Within r²SCAN, rhombohedral Lu2YPt2 in #148 is found to have a magnetic moment per formula unit of 0.00 μB.
Within GGA-PBE, trigonal PaO2F in #164 is found to have a total spin moment of 0.00 μB/formula unit.
triclinic Ga9As8N in #1 was studied in HSE, where its magnetic moment equals 0.00 μB/formula unit.
hexagonal HfRhSn in #189 was studied in r²SCAN, where its net magnetic moment equals 0.00 μB/formula unit.
Within r²SCAN, monoclinic NaSr2WO6 in #14 is found to have a magnetic moment of 1.0 μB per formula unit.
colquiriite-type LiCaVF6 was studied in HSE (remark: the magnetic order is undecided), where its total spin moment equals 2.00 μB/formula unit.
Ba3NbFe2S9 in P-3m1 was studied in GGA-PBEsol (remark: another spin order may be lower), where its magnetic moment equals 6.71 μB per formula unit.
Within r²SCAN, GdCoSi in P4/nmm is found to have a net magnetic moment per formula unit of 0.00 μB.